r2SCAN+rVV10 run on MgHfPt2Sb2 (P-4m2) finished: density = 11.01 g/cm³, energy above competing phases = 9 meV/atom, cohesive energy = 5.32 eV/atom, states at Fermi level = 0.00 per eV per atom